- tetragonal CsRb₂TaO₈ [I-42m]: DFT (r2SCAN) conventional cell volume (24 atoms) 424.3 Å³
- SrCaNI [P-6m2]: PBEsol+D3(BJ) cell volume (8 atoms) 185.0 Å³
- Sc2IrNi2Pt [C2/m]: PET-OMat-S (machine-learned potential) volume of the unit cell (12 atoms) 184.9 Å³, volume per atom 15.41 Å³
- SD-Li₂PO₂N: DFT (r2SCAN) cell volume (24 atoms) 228.2 Å³
- triclinic CuAl₂SbO₆ [P-1]: r2SCAN+rVV10 unit cell volume (Z = 8) 810.4 Å³
- PbHg6Se7 [R3m]: PBE+D3 volume of the unit cell (hexagonal axes, Z = 3) 1325 Å³, volume per atom 31.54 Å³
- orthorhombic MgZn₂Cd₄O₇ [Imm2]: DFT-LDA volume of the conventional unit cell (Z = 2) 387.4 Å³
- monoclinic MgBe₂(PO₄)₂ [C2/c]: DFT (r2SCAN) unit cell volume (52 atoms) 570.4 Å³
- tetragonal AgCuZn₂ [I-4m2]: PET-MAD-S 1.6 (machine-learned potential) unit cell volume (Z = 2) 112.0 Å³
- ramsdellite manganese dioxide [Pnma]: PET-OMat-S (machine-learned potential) (remark: not the ground state) conventional cell volume 126.8 Å³, number of atoms in the cell 12
- tetragonal Ta₅VRh₂ [P-4m2]: DFT (r2SCAN) cell volume V (Z = 1) 131.3 Å³, volume per atom 16.41 Å³
- trigonal PtCuAl [P3m1]: DFT (r2SCAN) cell volume V 41.93 Å³, number of formula units Z 1